Computed values

With DFT-PBEsol, we obtain for AlGaIn3P5 in Cm a unit cell volume of 463.8 Å³ and a number of formula units Z of 2. Calculations on Sc4AsP2Te in Cmmm with MS0 yield a unit cell volume (Z = 2) of 335.5 Å³. Calculations on Ni2MoSi2 in R-3m with DFT (r2SCAN) yield a unit cell volume (hexagonal axes) of 183.9 Å³ and a number of atoms in the cell of 15. With DFT (r2SCAN), we obtain for Ir3RuO8 in R-3 a unit cell volume (hexagonal axes, 36 atoms) of 346.5 Å³ and a volume per atom of 9.625 Å³. With DFT-PBEsol, we obtain for FeMnTi2 in P4/mmm a unit cell volume (4 atoms) of 50.20 Å³ and a volume per atom of 12.55 Å³. With DFT (r2SCAN), we obtain for Pd2IrSbTe2 in Pnma a unit cell volume of 506.6 Å³ and a number of atoms in the cell of 24. With PET-OMAD-S (machine-learned potential), we obtain for Cd2NaKSb2 in P-3m1 a unit cell volume (6 atoms) of 174.0 Å³. With DFT (r2SCAN), we obtain for AlFe4Ge in P3m1 a unit cell volume of 73.62 Å³, a number of formula units Z of 1 and a volume per atom of 12.27 Å³. With DFT-PBEsol, we obtain for HfTa2Se4 in C2/m a unit cell volume of 278.9 Å³, a number of atoms in the cell of 14 and a volume per atom of 19.92 Å³. Calculations on Ta2Ni9Zn in P4/mmm with DFT (r2SCAN) yield a unit cell volume (Z = 1) of 139.9 Å³. With DFT (r2SCAN), we obtain for Zr2V3Ge4 in Pnma a unit cell volume (Z = 4) of 573.1 Å³. Calculations on InTi2C MAX phase with PW91 yield a unit cell volume (8 atoms) of 121.4 Å³. With SevenNet-l3i5 (machine-learned potential), we obtain for Nb4Mo in I4/m a unit cell volume (10 atoms) of 178.9 Å³. With DFT-PBEsol, we obtain for ZnMgSe2 in Cm a unit cell volume of 388.4 Å³, a number of formula units Z of 4 and a volume per atom of 24.27 Å³. Calculations on PdPbLi2Cl8 in P-1 with r2SCAN+rVV10 yield a unit cell volume of 279.2 Å³ and a number of formula units Z of 1. Calculations on Hf9Li3N11 in P-3m1 with DFT (r2SCAN) yield a unit cell volume (Z = 1) of 264.3 Å³. Calculations on NbPt2 in Immm with WC yield a unit cell volume (6 atoms) of 93.83 Å³ and a volume per atom of 15.64 Å³. With DFT (r2SCAN), we obtain for WMn2Ge in Pmmm a unit cell volume of 55.72 Å³ and a number of formula units Z of 1. Calculations on Ta2NiRu in Fm-3m with DFT (r2SCAN) yield a unit cell volume of 241.3 Å³, a number of atoms in the cell of 16 and a volume per atom of 15.08 Å³. Calculations on Pd6Sc3Lu2Y in Immm with DFT-PBEsol yield a unit cell volume (Z = 2) of 448.8 Å³. With DFT-PBE, we obtain for CuPt-ordered InGaAs2 in R3m a unit cell volume (hexagonal axes) of 320.3 Å³, a number of formula units Z of 3 and a volume per atom of 26.70 Å³. With DFT-PBE, we obtain for WSi in Pm-3m a unit cell volume (2 atoms) of 28.44 Å³. Calculations on AlBNSb in R3m with PBE+D3(BJ) yield a unit cell volume (hexagonal axes, Z = 3) of 173.9 Å³. Calculations on Ac2PtAs in R-3m with DFT (r2SCAN) yield a unit cell volume (hexagonal axes) of 379.4 Å³ and a number of atoms in the cell of 12. With DFT-PBEsol, we obtain for TiMoN2 in P4/mmm a unit cell volume of 38.38 Å³, a number of atoms in the cell of 4 and a volume per atom of 9.596 Å³. With PET-OMAD-S (machine-learned potential), we obtain for ZrNb2N3 in P-3m1 a unit cell volume of 65.30 Å³, a number of formula units Z of 1 and a volume per atom of 10.88 Å³. With r2SCAN+rVV10, we obtain for NaTl3In2Br6 in C2/m a unit cell volume (Z = 2) of 807.4 Å³. With DFT (r2SCAN), we obtain for dipotassium hexafluorostannate in Fm-3m a unit cell volume (36 atoms) of 592.5 Å³. With hybrid DFT (HSE06), we obtain for CdNaSb in P63/mmc a unit cell volume (Z = 2) of 172.0 Å³. With SevenNet-l3i5 (machine-learned potential), we obtain for Mn2CoPd in P4/mmm a unit cell volume (Z = 1) of 54.00 Å³. Calculations on Zn2LaSi2 in Imm2 with DFT-PBE yield a unit cell volume of 189.7 Å³ and a number of formula units Z of 2. With hybrid DFT (HSE06), we obtain for MgGe6 in Cmcm (remark: doubtful: it relaxed to a cell whose proportions differ from the given one's by over 8%) a unit cell volume of 616.2 Å³ and a number of formula units Z of 4.